r2SCAN meta-GGA gives orthorhombic Mg6IrPt5 (Cmmm) a ΔEf of -0.81 eV/atom.
rVV10 predicts that higher manganese silicide Mn15Si26 has a ΔEf of -0.30 eV/atom.
As measured, Re3Si (phase not stated) has a formation enthalpy of -51.7 kJ/mol (298 K). DFT-LDA gives cubic Re3Si (Fm-3m) a ΔEf of 0.12 eV/atom.
GGA-PBEsol predicts that triclinic CsRb3InHf2ZrSbO12 (P1) has a ΔEf of -2.38 eV/atom.
Measurements on NiO (Fm-3m) find a formation enthalpy of -240.6 kJ/mol (298 K, composition NiO1.005). DFT-LDA gives cubic NiO (Fm-3m) a ΔEf of -0.78 eV/atom.
In experiments on AgAsSe2 (phase not stated), the formation enthalpy is -54.4 kJ/mol (298 K, EMF). GGA-PBEsol gives AgAsSe2 (R-3m) a ΔEf of -0.09 eV/atom.
r2SCAN meta-GGA gives orthorhombic BaSrZrO4 (Cmme) a ΔEf of -3.39 eV/atom.
OFR2 gives orthorhombic TaCu (Cmcm) a ΔEf of 0.11 eV/atom.
r²SCAN+rVV10 predicts that tetragonal BaSe2S (P-42_1m) has a ΔEf of -1.24 eV/atom.
DFT-LDA gives C28H14O6 (P21/c) (remark: doubtful: it includes the strain energy of another functional's geometry) a ΔEf of -0.23 eV/atom.
DFT-LDA predicts that monoclinic Mg8Au2Cu4AlGa (P2/m) (remark: doubtful: it includes the strain energy of another functional's geometry) has a ΔEf of -0.19 eV/atom.
PET-OMAD-S (machine-learned potential) gives monoclinic Hg3PI3 (Pm) a ΔEf of -0.29 eV/atom.
r²SCAN+rVV10 gives tetragonal MgIn2Te4 (I-4) a ΔEf of -0.61 eV/atom.
r2SCAN meta-GGA gives ZrAg2 (I4/mmm) a ΔEf of -0.05 eV/atom.
BEEF-vdW gives rhombohedral Ta2V3Fe (R-3m) a ΔEf of -0.19 eV/atom.
r²SCAN+D3(BJ) gives monoclinic ZrWS4 (Cm) a ΔEf of -1.21 eV/atom.